DFT results

r²SCAN+rVV10 shifted to the HSE06 gap predicts that CuGaI3Br (space group P1) has an onset of direct absorption at 1 per μm of 3.08 eV, a theoretical onset above band gap of 0.09 eV, an onset of direct absorption at 10 per μm of 3.33 eV, a direct absorption at 589 nm of 0.00 per μm and an efficiency of an ideal solar cell 0.5 μm thick by direct absorption of 3.6 %. HSE06 predicts that monoclinic SnHgS₂ (space group C2, No. 5) (remark: doubtful: it includes the strain energy of another functional's geometry) has a formation energy of -0.24 eV per atom. optB88-vdW+U+SOC gives rhombohedral Pr₂AlNiO₆ (space group R-3, No. 148) a largest spin moment on one atom of 1.860 μB and a largest orbital moment on one atom, in size of 0.415 μB. r2SCAN predicts that SrAs2P (space group C2/m) has a field gradient Vzz (Sr) of 3.83 ×10²¹ V/m², a field gradient's asymmetry (Sr) of 0.75, a quadrupole coupling size (Sr) of 28.3 MHz, a highest NQR line (Sr) of 4.48 MHz, a field gradient Vzz (As) of -31.4 ×10²¹ V/m² and a field gradient's asymmetry (As) of 0.55. r²SCAN + spin-orbit coupling gives orthorhombic Ba₃AlP₃ (space group Cmce, No. 64) (remark: The undoped crystal's own electrons and holes change the coefficient by 10 μV/K or more up to 10¹⁸ per cm³ at 900 K, and the second set's often at heavier doping and lower temperature too. Those values hang on the gap, and on giving electrons and holes the same relaxation time. r2SCAN usually makes a gap too narrow. HSE06 gives these bands a gap of 1.31 eV) a undoped conductivity over relaxation time (600 K) of 0.00066 ×10¹⁸ per Ω m s and a undoped conductivity over relaxation time (900 K) of 0.024 ×10¹⁸ per Ω m s. HSE06 predicts that the monoclinic Zn₃SeS₂ (010) surface (space group Cc, No. 9) (Zn₂SeS-terminated, with Zn₂S₂ beneath, from the bulk band edges) has a surface ionization energy of 6.56 eV. r2SCAN predicts that orthorhombic Ti₁₁Co₄In₉ (space group Cmmm, No. 65) has a mean Bader basin volume (Ti) of 12.2 Å³, a mean Bader basin volume (Co) of 17.7 Å³ and a mean Bader basin volume (In) of 23.1 Å³. r2SCAN predicts that orthorhombic Sr₂InGaS₅ (space group Cmc2₁, No. 36) (absolute temperature 300 K) has a lattice thermal conductivity of 1.3 W/(m K), an isotopically pure lattice thermal conductivity of 1.3 W/(m K), a lattice thermal conductivity in 100 nm grains of 1.1 W/(m K), a lattice thermal diffusivity of 0.80 mm²/s, an isochoric heat capacity of 1.64 MJ/(m³ K) and a heat capacity weighted anharmonic linewidth percent of frequency of 3.5. r²SCAN+U shifted to the HSE06 gap gives monoclinic MnSc₃O₇ (space group P2₁, No. 4) a refractive index at 589 nm (at 31° from c) of 2.48, a refractive index at 589 nm (along b) of 2.80 and a refractive index at 589 nm (at 51° from a) of 3.58. HSE06 predicts that a neutral Si-on-Li antisite in Li2BaSiTe4 (space group I-42m) (32-atom cell, from the pure elements) (remark: doubtful: it includes the strain energy of another functional's geometry) has a formation energy of 4.15 eV. r2SCAN predicts that Hf3ZrZn8 (space group P3m1) has a plasma frequency of 3.15 eV, a rms Fermi velocity of 3.92 ×10⁵ m/s, a resistivity times mean free path of 21.3 ×10⁻¹⁶ Ω m², a lowest plasma frequency of 2.98 eV, a highest plasma frequency of 3.24 eV and a resistivity times mean free path along best axis of 20.8 ×10⁻¹⁶ Ω m². r²SCAN+rVV10 gives ThI3Cl (space group C2/m) an exfoliation energy of 9.4 meV/Å², an exfoliation energy of 52 meV/atom and a layer ionisation energy of 6.69 eV.